{"compound": "hexagonal MnPtGa", "space_group": "P63/mmc", "system": "(10-10) surface, ending in PtGa over PtGa", "method": "DFT-r2SCAN", "vacuum work function [eV]": 4.5}
{"compound": "Sc2RuAl3 (10-10)", "space_group": "P6_3/mmc, no. 194", "system": "top layer Sc2Al, then 2 Al", "method": "DFT-r2SCAN", "vacuum work function [eV]": 3.5}
{"compound": "Zr2AuGe2 (100)", "space_group": "P4/mbm, no. 127", "system": "3.4 Å film", "method": "DFT-HSE06", "vacuum work function [eV]": 4.7}
{"compound": "V3Se4", "space_group": "C2/m", "system": "(40-1) surface, ending in Se (out of VSe2) over V, Se and V", "method": "DFT-r2SCAN", "vacuum work function [eV]": 5.0}
{"compound": "Ba5P9 (111)", "space_group": "Fdd2, no. 43", "system": "top layer Ba, then BaP", "method": "r2SCAN+rVV10", "vacuum work function [eV]": 2.7}
{"compound": "BaIrP (110)", "space_group": "P2_13, no. 198", "system": "top layer Ba, then BaIrP", "method": "DFT-r2SCAN", "vacuum work function [eV]": 1.9}
{"compound": "SnSi3CGe3 (010)", "space_group": "Amm2, no. 38", "system": "8.2 Å film", "method": "DFT-HSE06", "vacuum work function [eV]": 4.8}
{"compound": "HfPdAuIn", "space_group": "F-43m", "system": "(110) surface", "method": "DFT-r2SCAN", "vacuum work function [eV]": 4.4}
{"compound": "YRu4Sn6 (101)", "space_group": "I-42m, no. 121", "system": "top layer Ru, then Sn", "method": "DFT-r2SCAN", "vacuum work function [eV]": 4.5}
{"compound": "lutetium tritelluride (001)", "space_group": "P-1, no. 2", "method": "r2SCAN+D4", "vacuum work function [eV]": 6.2}
{"compound": "B20 manganese monogermanide (111)", "system": "top layer Ge, then 3 Mn", "method": "DFT-r2SCAN", "vacuum work function [eV]": 4.5}
{"compound": "MnTi3Se6 (2-1-16)", "space_group": "R-3, no. 148", "method": "DFT-r2SCAN", "vacuum work function [eV]": 4.8}
{"compound": "Pd4Hg5Sb (021)", "space_group": "Cmmm, no. 65", "method": "DFT-r2SCAN", "vacuum work function [eV]": 4.5}
{"compound": "Hf2CuGe4 (111)", "space_group": "Cmcm, no. 63", "method": "DFT (LDA)", "vacuum work function [eV]": 4.5}
{"compound": "CeNiSb2 (101)", "space_group": "P4/nmm, no. 129", "system": "11.8 Å film", "method": "DFT-r2SCAN", "vacuum work function [eV]": 4.5}
{"compound": "SrMg9Ga3 (021)", "space_group": "C2/m, no. 12", "system": "top layer Mg, then Mg and MgGa3", "method": "DFT-r2SCAN", "vacuum work function [eV]": 3.5}
{"compound": "SrPdSnGe2", "space_group": "I4mm", "system": "(100) surface, ending in SrPdSnGe2 over SrPdSnGe2", "method": "DFT-r2SCAN", "vacuum work function [eV]": 3.8}
{"compound": "Ba2GaGeN (100)", "space_group": "P2_1/m, no. 11", "system": "top layer BaN, then Ba", "method": "r2SCAN+rVV10", "vacuum work function [eV]": 1.7}
{"compound": "Ca2Fe2Ge2C (001)", "space_group": "C2/m, no. 12", "system": "top layer CaGe, then Fe", "method": "DFT-r2SCAN", "vacuum work function [eV]": 3.1}
{"compound": "Sc2HfP3 (131)", "space_group": "C2/m, no. 12", "system": "top layer Sc2HfP3, then Sc2HfP3", "method": "DFT-r2SCAN", "vacuum work function [eV]": 3.8}
{"compound": "cubic nickel diarsenide (210)", "system": "no spin", "method": "DFT (LDA)", "vacuum work function [eV]": 5.1}
{"compound": "PdAuAl4", "space_group": "P4/mmm", "system": "(101) surface, 6.9 Å film", "method": "DFT-r2SCAN", "vacuum work function [eV]": 4.3}
{"compound": "Fe3Co7 (31-2)", "space_group": "C2/m, no. 12", "method": "r2SCAN+rVV10", "vacuum work function [eV]": 5.0}
{"compound": "LaAg2In", "space_group": "Fm-3m", "system": "(100) surface, ending in LaIn over 2 Ag", "method": "DFT-r2SCAN", "vacuum work function [eV]": 3.2}
{"compound": "La21Mn8C12Sb7 (111)", "space_group": "Fm-3m, no. 225", "system": "top layer 3 Sb, then 3 La", "method": "DFT-r2SCAN", "vacuum work function [eV]": 3.2}